Computed values

crystal; space group; system; functional; remark; result
ScCu4In; No. 216; (110)-oriented surface, top layer 2 Cu, then ScCu2In and, on the other side, top layer ScCu2In, then 2 Cu; r2SCAN meta-GGA; -; "surface energy averaged over both terminations 1.74 J/m2; mean surface stress (fxx + fyy)/2 (tension positive) 1.0 N/m"
BiAlTeO6; No. 149; free carriers (electrons); r2SCAN + spin-orbit coupling; -; "peak τ-scaled power factor σS²/τ at 300 K 5.0 ×10¹⁰ W/(m K² s); peak τ-scaled power factor σS²/τ at 600 K 16 ×10¹⁰ W/(m K² s); peak τ-scaled power factor σS²/τ at 900 K 28 ×10¹⁰ W/(m K² s)"
Rb2CuCoF6; No. 65; -; r2SCAN+U; -; "energy above the convex hull 15 meV/atom; ρ 4.83 g/cm³"
S; No. 67; -; r2SCAN+D3(BJ); -; hole effective mass (harmonic mean over directions) 0.597 m_0
Ca2Mg2NiAs3; No. 194; -; r2SCAN meta-GGA; -; "minimum Ni–As interatomic distance 2.43 Å; minimum Mg–As interatomic distance 2.58 Å; minimum Ca–As interatomic distance 3.04 Å"
FeF2; No. 12; (110)-oriented surface, 12.0 Å thin film; GGA-PBEsol; not the ground state; E_vac − E_CBM 4.5 eV
h-Fe3O4; No. 63; -; r2SCAN+U; -; "magnetization allowing for noncollinear spins 0.00 T; net magnetic moment per magnetic atom with unconstrained spin directions 0.00 μ_B"
spinel GeCu2O4; No. 141; P substitutional on Cu, 1/8 substitution; GGA-PBEsol; doubtful: it relaxed to a cell whose proportions differ from the given one's by over 8%; energy of substitution -1.1 eV
LaAuO3; No. 57; for T = 300 K; r2SCAN meta-GGA; -; "phonon thermal conductivity in the a direction inside one 100 nm grain 3.2 W/m-K; lattice contribution to the thermal conductivity along b within one grain of size 100 nm 3.8 W/m-K; single-grain lattice thermal conductivity κl (c axis, 100 nm grain) 6.7 W/m-K"
Ba2Cu3O5; No. 65; -; r2SCAN meta-GGA; -; "F_vib(50 K) 48 meV/atom; F_vib(100 K) 45 meV/atom; F_vib(200 K) 32 meV/atom; F_vib(298 K) 9 meV/atom; F_vib(600 K) -99 meV/atom; F_vib(1000 K) -301 meV/atom"
Mg6PdAu2; No. 164; -; r2SCAN meta-GGA; -; "interband contribution to ε2 at 3 eV 5.6; interband contribution to ε2 at 5 eV 2.7"
ordered Ba0.5Ca0.5Ag2; No. 47; SL with (m, n) = (1, 1); r2SCAN meta-GGA; -; enthalpy of formation -0.2 eV/atom
Ba9As4S15; No. 160; -; r2SCAN+rVV10; -; "energy above the convex hull 7 meV/atom; E_coh per atom 4.51 eV/atom; ρ 4.05 g/cm³"
ScNb4Mn5; No. 123; -; r2SCAN meta-GGA; -; "electric field gradient (EFG) Vzz at scandium nuclei -1.37 ×10²¹ V/m²; η of the EFG at Sc 0.00; Sc quadrupolar coupling constant CQ (absolute value) 7.30 MHz; maximum scandium nuclear quadrupole resonance (NQR) frequency 1.56 MHz"
Ca2Ni4Ge3Si; P-4m2; -; r2SCAN meta-GGA; -; "interband contribution to ε2 at 0.5 eV 77; interband contribution to ε2 at 0.75 eV 50; interband contribution to ε2 at 1 eV 38; interband contribution to ε2 at 1.25 eV 20; interband contribution to ε2 at 1.5 eV 18; interband contribution to ε2 at 2 eV 10"
Fe3Cr2Sb(PO4)6; P1; -; r2SCAN+U; -; "electron effective mass mn* (density of states) 13 m_0; CB effective density of states at 300 K 1.2e+21 per cm³; energy separation to the next conduction band of the same spin 0.07 eV; energy offset to the CBM of the other spin channel 0.16 eV; hole effective mass 9.1 m_0; mdh* 5.4 m_0"